Calculated properties

PBEsol predicts that Cs3SnF5 (space group Pm) has a proportion of the expansion from γ > 0 modes offset by γ < 0 modes at room temperature in PBEsol of 4 %.